Compound	Space group	Functional	Result
RbIrWO₆	Imma	r2SCAN	Neel temperature 99 K; mean field temperature 213 K; magnon bandwidth 104 meV; fastest magnon speed 38 km/s
MgVP₂O₇	P-1	r2SCAN+U	Neel temperature 4.0 K; mean field temperature 7.4 K; Curie Weiss temperature -5.3 K; magnon bandwidth 1.5 meV; fastest magnon speed 0.55 km/s; slowest magnon speed 0.29 km/s